First-principles data

[PBEsol] SnSb2O6 [C2/c]: volume of the unit cell = 462.4 Å³, number of formula units Z = 4, volume per atom = 12.85 Å³
[r²SCAN] monoclinic Cu1 Pd2 Rb3 Te2 [C2/m, #12]: volume of the unit cell = 481.6 Å³, number of atoms in the cell = 16
[r²SCAN] tetragonal C2 N1 Ta1 Zr2 [I4/mmm, #139]: volume of the unit cell = 145.8 Å³, number of formula units Z = 2
[r²SCAN] orthorhombic In1 Ni2 Sn1 [Pmmn, #59]: volume of the unit cell = 137.2 Å³, number of atoms in the cell = 8, volume per atom = 17.15 Å³